DFT results

GdIr<sub>4</sub>Sn<sub>2</sub> [I4/mcm, tetragonal] / GGA-PBE / cell volume V: 549.9 Å³ / number of formula units Z: 4
RuPtCuAl [F-43m, cubic] / r²SCAN (remark: doubtful) / unit cell volume (16 atoms): 221.8 Å³ / volume per atom: 13.86 Å³
Mn<sub>4</sub>CrSbO<sub>8</sub> [C2, monoclinic] / PBE+U / unit cell volume (28 atoms): 350.8 Å³
Zr<sub>4</sub>Mn<sub>2</sub>In<sub>5</sub> [P2/m, monoclinic] / r²SCAN / volume of the unit cell: 233.0 Å³ / number of formula units Z: 1
Nb6O [Fddd] / GGA-PBEsol / unit cell volume (Z = 8): 896.6 Å³
Mg13Cu15Be5 [Cm] / r²SCAN / unit-cell volume: 939.8 Å³ / number of atoms in the cell: 66
NbMn<sub>2</sub>Co<sub>4</sub>Ge [P4/mmm, tetragonal] / r²SCAN / unit cell volume (8 atoms): 99.52 Å³
CaSiAs2 [I-42d] / LDA / unit-cell volume (16 atoms): 364.6 Å³ / volume per atom: 22.79 Å³
InYCu4 [F-43m] / HSE / unit cell volume: 379.9 Å³ / number of atoms in the cell: 24
La<sub>3</sub>RuSn [Pm, monoclinic] / r²SCAN / unit cell volume: 306.4 Å³ / number of atoms in the cell: 10
V<sub>3</sub>C [Cmcm, orthorhombic] / vdW-DF2 / unit-cell volume: 182.6 Å³ / number of formula units Z: 4
PdGeTeO<sub>6</sub> [P312, trigonal] / r²SCAN / unit cell volume (Z = 1): 102.9 Å³ / volume per atom: 11.43 Å³